DFT results

## Pb$_{7}$Sr$_{2}$O$_{16}$ (R$\bar{3}$)
r²SCAN results
closest Pb–O contact distance: 2.13 Å
closest Sr–O contact distance: 2.61 Å

## InAg$_{2}$La$_{6}$ (Immm)
r²SCAN results
NN Ag–Ag separation: 2.77 Å
closest La–Ag contact distance: 3.08 Å
closest La–In contact distance: 3.37 Å